Computed values

CuInF4 (space group C2/m); PBEsol; conventional cell volume: 168.8 Å³; number of formula units Z: 2
Ca2MnTcO6 (space group C2/m); r2SCAN; cell volume: 219.4 Å³; number of atoms in the cell: 20
Cd2HgCl6 (space group C2/m); LDA; unit cell volume (18 atoms): 425.7 Å³
BiSbSeTe2 (space group R3m); rev-vdW-DF2; unit cell volume (hexagonal axes, Z = 3): 476.7 Å³; volume per atom: 31.78 Å³
TaGe (space group P213); r2SCAN; unit-cell volume (8 atoms): 133.4 Å³
AgPd5Cd2 (space group I4/mmm); SevenNet-l3i5 (machine-learned potential); unit cell volume (Z = 2): 267.9 Å³; volume per atom: 16.74 Å³
NiZnGa (space group Amm2); r2SCAN+rVV10; volume of the unit cell: 174.9 Å³; number of atoms in the cell: 12
U3Fe2NiAl3 (space group P-62m); MACE-MPA-0 (machine-learned potential); volume of the unit cell (Z = 1): 148.7 Å³